1. Co3NiO8 [R-3m, #166], 2D sheet, 2-layer-thick film: PBEsol+DMFT electronic specific-heat coefficient γ 56.69 mJ/(mol K²)
2. MgSn3Se4 [R-3m, #166]: r2SCAN+rVV10 S_vib at 50 K 61.6 J/(mol K), S_vib at 100 K 156.8 J/(mol K), S_vib at 200 K 281.6 J/(mol K), S_vib at 298 K 358.4 J/(mol K), S_vib at 600 K 496.0 J/(mol K), S_vib at 1000 K 597.6 J/(mol K)
3. Pd2CuIn [P4/mmm, #123]: r2SCAN energy above the convex hull 16 meV/atom, E_coh 4.05 eV/atom, density of states at the Fermi level 0.23 per eV per atom, unrenormalized Sommerfeld coefficient γ0 2.20 mJ/(mol K²), mass density 10.65 g/cm³
4. BiSeO [I4/mmm, #139]: PET-OMAD-S (machine-learned potential) lowest Γ-point phonon frequency excluding acoustic modes (imaginary reported as negative) 54.03 cm^-1, average linear thermal expansion coefficient at room temperature 14.88 10⁻⁶/K, in-plane (⊥ c) coefficient of linear thermal expansion at room temperature 14.98 10⁻⁶/K, linear expansion coefficient α∥c at room temperature 14.70 10⁻⁶/K, mean Gruneisen parameter ⟨γ⟩ (300 K) 1.699, heat capacity Cp at room temperature 70.44 J/(mol K)
5. Mo2ZrN [Cmmm, #65]: PBEsol+DMFT electronic specific-heat coefficient γ 9.392 mJ/(mol K²)
6. Zr6N [P-31m, #162]: r2SCAN Cv (T = 50 K) 45.5 J/(mol K), Cv (T = 100 K) 104.3 J/(mol K), Cv (T = 200 K) 145.6 J/(mol K), Cv (T = 298 K) 159.6 J/(mol K), Cv (T = 600 K) 170.1 J/(mol K), Cv (T = 1000 K) 172.9 J/(mol K)
7. AuSn2 with Cu on 2 of 8 Au sites and Al on 3 of 16 Sn sites: r2SCAN (remark: it fails the test of stability) ΔV/V on formation from the elements 2.40 %, heat of formation (ΔH_form) -0.1149 eV/atom, reaction energy for formation from competing phases 0.0824 eV/atom
8. Al5As3S3 [Pmm2, #25]: r2SCAN S_vib at 50 K 24 J/(mol K), S_vib at 100 K 81 J/(mol K), S_vib at 200 K 192 J/(mol K), S_vib at 298 K 280 J/(mol K), S_vib at 600 K 458 J/(mol K), S_vib at 1000 K 594 J/(mol K)
9. TiTaNbW [F-43m, #216]: r2SCAN energy above the convex hull 51 meV/atom, E_coh 6.76 eV/atom, density of states at the Fermi level 1.10 per eV per atom, unrenormalized Sommerfeld coefficient γ0 10.32 mJ/(mol K²), mass density 12.26 g/cm³, formation energy per atom including spin-orbit coupling 0.003 eV/atom
10. Hg2NbF6 [P-31m]: r2SCAN+rVV10 energy above the convex hull 25 meV/atom, E_coh 4.08 eV/atom, density of states at the Fermi level 0.06 per eV per atom, unrenormalized Sommerfeld coefficient γ0 1.35 mJ/(mol K²), mass density 6.96 g/cm³, formation energy per atom including spin-orbit coupling -2.556 eV/atom
11. MnFe3 [Pmm2, #25]: r2SCAN energy above the convex hull 160 meV/atom, E_coh 4.15 eV/atom, density of states at the Fermi level 0.64 per eV per atom, unrenormalized Sommerfeld coefficient γ0 6.04 mJ/(mol K²), mass density 7.20 g/cm³
12. Y3Cu4Si4 [Immm, #71]: r2SCAN Cv (T = 50 K) 60 J/(mol K), Cv (T = 100 K) 152 J/(mol K), Cv (T = 200 K) 229 J/(mol K), Cv (T = 298 K) 252 J/(mol K), Cv (T = 600 K) 268 J/(mol K), Cv (T = 1000 K) 272 J/(mol K)